First-principles data

r²SCAN+rVV10 predicts that Mo₂C₈O₂NCl₄ (space group P2/m) (remark: the magnetic order is undecided) has a total spin moment of 0.26 μB/formula unit. HSE predicts that BaV2F6 (space group P-31m) (remark: not the ground state) has a net magnetic moment of 6.00 μB per formula unit.